First-principles data

LaZnSbO (P4/nmm), gap: HSE06, wavelength: 365, period: 100, width: 30, height: 225 / r2SCAN with the gap of HSE06, with independent particles / film refractive index at 365 nm: 4.59 / extinction coefficient κ of the film at a wavelength of 365 nm: 1.92
ThRuSi3 (I4mm) / r2SCAN / superconducting critical temperature Tc at μ* = 0.10: 0.50 K / superconducting critical temperature Tc at μ* = 0.16: 0.00 K
SrTe (100)/monoclinic ZrO2 (11-1) heterointerface / r2SCAN+rVV10 with HSE06 band edges / valence band step from the substrate to the film: 2.96 eV / conduction band step from the substrate to the film: -0.0457 eV
K3PdH3 (P4_2/mnm) / r2SCAN / electron DOS effective mass: 0.88 m0 / effective density of states in the conduction band at 300 K: 2.1e+19 cm^-3 / splitting between the lowest and second-lowest conduction bands: 0.11 eV / hole density-of-states effective mass: 18 m0 / Nv at 300 K: 1.9e+21 cm^-3 / VB1–VB2 splitting: 0.00 eV
BaNi(CO3)2 (R-3) / r2SCAN+U / electric field gradient Vzz at Ba: -4.63 ×10²¹ V/m² / EFG asymmetry parameter η at the Ba site: 0.00 / absolute value of the nuclear quadrupole coupling constant of barium: 26.4 MHz / highest pure quadrupole resonance frequency of barium: 13.2 MHz / electric field gradient Vzz at Ni: 0.43 ×10²¹ V/m² / EFG asymmetry parameter η at the Ni site: 0.12
LaCrMoO6 (P-31c) / r2SCAN+U / T_Curie: 25 K / mean-field estimate of the ordering temperature: 40 K / Curie–Weiss θ: 40 K / magnon band width: 10 meV / Dsw: 19 meV Å² / magnetic exchange stiffness (Aex): 0.19 pJ/m
Sr2RhHfO6 (Fm-3m) / r2SCAN / electric field gradient Vzz at Sr: 0.00 ×10²¹ V/m² / electric field gradient Vzz at Rh: 0.00 ×10²¹ V/m² / electric field gradient Vzz at Hf: 0.00 ×10²¹ V/m² / electric field gradient Vzz at O: 6.69 ×10²¹ V/m² / EFG asymmetry parameter η at the O site: 0.00 / absolute value of the nuclear quadrupole coupling constant of oxygen: 4.14 MHz
TbHo3S6 (P2_1/m), Tb-site Tm, in the growth that favours it most / r2SCAN with HSE06 band edges / formation energy at the VBM for charge state +2: 0.36 eV / formation energy at the VBM for charge state 0: 0.28 eV
ScIr3B2 (P6/mmm) / r2SCAN (remark: the magnetic order is undecided) / total magnetic moment per atom: 0.1 μB per atom
Cr4Co8Al3Ge (R-3m) / r2SCAN+SOC / spin magnetization μ₀M: 0.83 T
Y3CoO6 (Cmc2_1) / r2SCAN+U shifted to the HSE06 gap / static index of refraction (electronic only): 1.99 / optical dielectric constant: 3.96 / 589 nm refractive index: 2.05 / zero-frequency electronic birefringence Δn(0): 0.108 / double refraction for 589 nm light: 0.132 / V-number: 23
BaSr2Pd (Cmcm), (001) surface, 20.7 Å film / r2SCAN+SOC / γ_surf: 0.4 J/m^2